DFT results

## Sr2ZrO4 (No. 55)
GW (G0W0 from PBEsol) results
theoretical E_g: 5.14 eV

## CaSn3/SiGe(110) Schottky contact
r2SCAN with HSE06 band edges results
remark: this method failed its lab check
Schottky barrier to the conduction band: 0.83 eV
Schottky barrier to the valence band: 0.20 eV

## AgZnF6 (No. 148)
r²SCAN results
bandgap pressure coefficient α_P: -32.2 meV/GPa
theoretical band gap volume deformation potential: 0.81 eV
theoretical logarithmic volume derivative of the minimum direct bandgap: -0.21 eV
normalized volume derivative of the magnetic moment, (V/M)(dM/dV): -0.38
bulk modulus: 25.2 GPa

## Zr6Mn2Pt (Immm)
r²SCAN results
magnitude of the spin contribution to the zirconium magnetic moment in the presence of SOC: 0.27 μ_B
magnitude of the spin contribution to the manganese magnetic moment in the presence of SOC: 2.73 μ_B
net spin magnetic moment including spin–orbit interaction: 2.37 μB per formula unit

## Sr2TlInBr6 (R3)
MACE-MPA-0 (machine-learned potential) results
G_VRH: 5.43 GPa
Young's modulus (Voigt–Reuss–Hill average): 14.68 GPa
single-crystal elastic constant C11: 25.73 GPa
single-crystal elastic constant C12: 16.22 GPa
single-crystal elastic constant C13: 13.03 GPa
single-crystal elastic constant C33: 17.42 GPa

## Cd3Hg2Te5 (No. 119)
GGA-PBEsol results
remark: doubtful: two programs disagree under PBEsol
mean κ_lat (T = 300 K): 1.751 W/m·K
phonon thermal conductivity κ_ph in the plane normal to c at room temperature: 1.925 W/m·K
orientation-averaged phonon thermal conductivity at room temperature for isotopically pure material: 1.758 W/m·K

## LaZr2Ga2 (No. 139)
r²SCAN results
bulk resistivity times mean free path along the axis where the product is largest: 17.0 ×10⁻¹⁶ Ω m²
current spin polarization: 27 %

## CaPdGe2 (Cmcm)
r²SCAN results
remark: metallic, and in good metals electrons carry most of the heat
Pugh ratio (K/G): 2.85
longitudinal sound velocity: 4.42 km/s
transverse sound velocity: 2.16 km/s
mean sound speed: 2.43 km/s
Debye temperature (Θ_D): 265 K
minimal lattice thermal conductivity (k_min): 0.66 W/m·K

## Gd2Zn(SO4)2(TeO3)2 (No. 2), neutral Te monovacancy (VTe), Te-rich
r²SCAN results
ΔE_f without atomic relaxation: 10.06 eV
total moment difference (final − initial): 0.0 μ_B

## Cu3Au2 (No. 71)
r²SCAN results
DOS at E_F with SOC: 0.27 per eV per atom

## BaCaNi2Ru2Ge4 (No. 21)
MACE-MPA-0 (machine-learned potential) results
lowest zone-center optical phonon frequency (negative if imaginary): 72.60 cm⁻¹

## Ba2Ir3PtSb4 (No. 115)
r²SCAN results
heat of formation: -0.65 eV/atom

## CsAlVO(PO4)2·H2O (No. 14)
r2SCAN+U shifted to the HSE06 gap results
real part of the refractive index at 589 nm with the electric field 38° off the a axis: 1.60
RI at 589 nm (along b): 1.63
refractive index n for 589 nm light polarised at 22° to the c axis: 1.65

## Ta5Ni (No. 12)
r²SCAN results
real part of the dielectric function at 633 nm: -8.9
imaginary permittivity ε″ at 633 nm: 28

## NaGa2UI8 (P2/m)
r2SCAN+U results
theoretical band gap including spin-orbit coupling: 0.00 eV

## Ni3C (No. 167)
GGA-PBEsol results
theoretical E_g: 0.00 eV

## K2LaAcTe4 (No. 10)
r2SCAN+rVV10 results
closest La–Te contact distance: 3.25 Å
closest Ac–Te contact distance: 3.32 Å
closest K–Te contact distance: 3.51 Å

## Ta2NbRh (Ama2)
r²SCAN results
bulk modulus: 230 GPa

## double perovskite Ca2MnReO6 (No. 14)
HSE results
theoretical minimum direct band gap: 1.37 eV

## TiSn2V3(PO4)6 (P1)
r2SCAN+U results
electron effective mass for density of states calculations: 6.5 m_0
effective density of states in the conduction band at room temperature: 4.1e+20 cm^-3
energy difference from the first conduction band to the next with the same spin: 0.05 eV
energy separation to the opposite-spin conduction band minimum: 0.99 eV
m_dh*: 15 m_0
300 K effective density of valence-band states N_V: 1.5e+21 cm^-3

## KBaNbS4 (No. 62)
HSE results
theoretical E_g: 2.97 eV

## LaZnSi (No. 47)
r²SCAN results
bulk resistivity times mean free path along the axis where the product is largest: 22.7 ×10⁻¹⁶ Ω m²
current spin polarization: 11 %

## NaAgO (No. 139)
r2SCAN shifted to the HSE06 gap results
theoretical absorption onset relative to the band gap: 0.25 eV
direct optical absorption onset E_onset at 10 μm⁻¹: 3.97 eV
direct absorption coefficient at 589 nm: 0.00 per μm
theoretical maximum power conversion efficiency of a 0.5 μm thick solar cell from direct absorption: 7.9 %

## YCoNiGe2 (No. 119)
r²SCAN results
zz component of the Y electric-field-gradient tensor in its principal axis system: -1.71 ×10²¹ V/m²
(V_xx − V_yy)/V_zz at the Y site: 0.00
zz component of the Co electric-field-gradient tensor in its principal axis system: -2.60 ×10²¹ V/m²
(V_xx − V_yy)/V_zz at the Co site: 0.00
Co quadrupolar coupling constant C_Q (absolute value): 26.4 MHz
highest nuclear quadrupole resonance frequency of cobalt: 5.66 MHz

## AsP3 (No. 6), absolute temperature 300 K
r2SCAN+rVV10 results
a-axis phonon thermal conductivity κ_ph: 7.3 W/m·K
b-axis lattice thermal conductivity: 18 W/m·K
lattice thermal conductivity along the c axis: 4.8 W/m·K

## Mn2FeWO6 (No. 1)
r2SCAN+U results
atomic volume: 11.3 Å^3/atom

## CsLiNpTe3 (No. 63)
r2SCAN+rVV10 results
splitting between the top valence band and the next same-spin band: 0.00 eV

## KHgRu2O8 (No. 2)
r²SCAN results
convex hull distance ΔE_hull: 90 meV atom⁻¹
cohesive energy (E_coh): 3.97 eV/atom
mass density: 5.06 g/cm3
energy of formation including the spin-orbit interaction: -0.916 eV/atom

## MgSn3N (Pm-3m)
HSE results
density of states within about 0.2 eV of the Fermi energy: 0.663 states/eV per atom

## TiWAl6 (No. 123)
r²SCAN results
elastic tensor component C11: 240 GPa
elastic tensor component C12: 117 GPa
elastic tensor component C13: 58.1 GPa
elastic tensor component C33: 289 GPa
elastic tensor component C44: 113 GPa
elastic tensor component C66: 148 GPa

## Mg3HgSe4 (P-43m)
r²SCAN results
Hill-averaged Poisson ratio: 0.350
polycrystalline P-wave velocity: 3.994 km/s
polycrystalline shear wave velocity: 1.917 km/s
Debye temperature from elastic constants: 214.0 K

## BiTiSe2 (P2/c)
r²SCAN results
heat of formation: -0.90 eV/atom